Computed values

| Compound | Symmetry | Method | Result |
|---|---|---|---|
| CuScO2 | C2/m, #12 | MS-B86bl | cell volume V 105.4 Å³; number of atoms in the cell 8; volume per atom 13.18 Å³ |
| SrPdIrGe2 | I-4m2 | PET-OMat-S (machine-learned potential) | cell volume V (Z = 2) 199.9 Å³ |